First-principles data

| Crystal | Symmetry | Case | Functional | Remark | Result |
|---|---|---|---|---|---|
| Mn2GeSe4 | I-42m | - | r²SCAN+rVV10 shifted to the HSE06 gap | - | calculated absorption onset relative to the band gap 0.36 eV; energy at which direct absorption first reaches 10 per micrometre 2.83 eV; direct optical absorption coefficient α at λ = 589 nm 0.00 per μm; ideal solar cell efficiency η (thickness L = 0.5 μm, direct absorption) 6.5 % |
| FrFe2Te3 | No. 63 | - | r²SCAN+rVV10 | - | maximum local spin magnetic moment μ_spin within a sphere 3.22 Bohr magnetons; energy difference E_non-AM − EAM between the most stable non-altermagnetic and altermagnetic orders -3.0 meV per magnetic atom |
| Ca5MgSe6 | C2/m | - | r²SCAN+rVV10 | - | calcium phonon band centre 182 cm-1; magnesium phonon band centre 167 cm-1; selenium phonon band centre 131 cm-1 |
| CaGaH5 | No. 4 | +3% biaxial strain in the (001) plane, other dimensions held | DFT (r2SCAN) | - | E(ε) − E(0) 5.222 meV per atom; average in-plane stress (σxx + σyy)/2 (tensile > 0) 2.464 GPa |
| Tb2Ti2O5S2 | No. 139 | at 300 K | DFT (r2SCAN) | - | frequency ω at which the normalized cumulative κL reaches 50% 66 cm-1; frequency ω at which the normalized cumulative κL reaches 90% 314 cm-1 |
| SrMo2Si2C | No. 123 | N dopant on a C site (N(C)), 1 in 4 | hybrid DFT (HSE06) | - | energy of substitution -0.93 eV |
| Ca3ZnO4 | Pmn21 | - | DFT (r2SCAN) | - | convex hull distance ΔE_hull 122 meV per atom; cohesive energy 5.09 eV atom⁻¹; density 3.43 g/cm³ |
| CsGdS2 | No. 194 | - | r²SCAN+rVV10 shifted to the HSE06 gap | - | RI at 589 nm (polarization ⊥ c) 2.33; RI at 589 nm (along c) 2.25 |
| delafossite CuInO2 | - | p-type carriers | PBEsol on HSE06 bands | The power factor isn't converged with the carriers' mesh of wavevectors | energy of the highest-frequency phonon mode 87 meV |
| SrCoNiAs2 | No. 119 | - | DFT (r2SCAN) | - | volume-normalized absorption cross section of a small nanosphere in water (400–700 nm) 26 μm²/μm³; volume-normalized absorption cross section of a small nanosphere in water (700–1350 nm) 9.1 μm²/μm³ |
| Li2Cu7V3Te12 | No. 35 | - | r²SCANh | - | E_form -0.41 eV atom⁻¹ |
| β-LaS2 | - | - | DFT (r2SCAN) | without LO-TO splitting | ω_max(Γ) 445 cm-1 |
| Cs2AgClF8 | No. 71 | - | hybrid DFT (HSE06) | - | calculated band gap 3.39 eV |
| non-crystalline Ga2O3-doped SnO2 (20.5 mol% Ga2O3) | - | - | r²SCAN with HSE06's shift | a learned potential made the glass | real part of the refractive index at 633 nm 2.022 |
| Ti5MnIr6 | No. 10 | - | DFT (r2SCAN) | metallic, and in good metals electrons carry most of the heat | B/G ratio 2.40; longitudinal acoustic velocity 5.19 km/s; transverse speed of sound 2.68 km/s; average speed of sound 3.00 km/s; Debye temperature TD 365 K; amorphous limit of the lattice thermal conductivity 0.98 W/m-K |
| K2BaCaSb2 | No. 26 | - | r²SCAN+rVV10 | - | calculated band gap 1.60 eV |